Simulation summary

FeCo3N4 (I-42m) by DFT (r2SCAN) -> Co 3d partial density of states at the Fermi level per eV per Co atom 0.64, Fe 3d partial density of states at the Fermi level per eV per Fe atom 0.72, N 2p partial density of states at the Fermi level per eV per N atom 0.23
CuPt2Co (R-3m) by DFT (r2SCAN) -> shear modulus 87.6 GPa, modulus of elasticity 232 GPa, negative ratio of transverse to axial strain 0.32, crystallographic density Dx 15.7 g cm⁻³, B 220 GPa, AU 0.98
I4/mmm NbGa3(001) on Fm-3m MgO(100) by r2SCAN+rVV10 with HSE06 band edges (remark: this method failed a lab check: a barrier's change between two metals on one substrate) -> Schottky barrier Φn 3.52 eV, Schottky barrier Φp 3.17 eV
RbSbBrF3 (P-1), electrons by HSE06 + SOC -> Seebeck coefficient α for a doping density of 1e+18/cm³ at 600 K -599 μV/K, Seebeck coefficient α for a doping density of 1e+19/cm³ at 600 K -402 μV/K, Seebeck coefficient α for a doping density of 1e+20/cm³ at 600 K -215 μV/K, Seebeck coefficient α for a doping density of 1e+21/cm³ at 600 K -77 μV/K
GeN (Pnnm) by DFT (r2SCAN) -> V/N 14.6 A^3/atom
CaAu2Al3 (C2/m) by DFT (r2SCAN) -> Im ε_inter at ħω = 0.5 eV 69, Im ε_inter at ħω = 0.75 eV 43, Im ε_inter at ħω = 1 eV 32, Im ε_inter at ħω = 1.25 eV 25, Im ε_inter at ħω = 1.5 eV 19, Im ε_inter at ħω = 2 eV 12
MgCd3Te4 (P-43m), Al on Mg's site by r2SCAN+rVV10 with HSE06 band edges -> (0/1+) charge transition level above the VBM 1.98 eV, (0/1+) charge transition level below the CBM 0.02 eV
In2ZnSc (Ama2) by DFT (r2SCAN) -> real part ε1 of the complex permittivity for 633 nm light -8.6, absorptive part ε2 of the complex permittivity for 633 nm light 30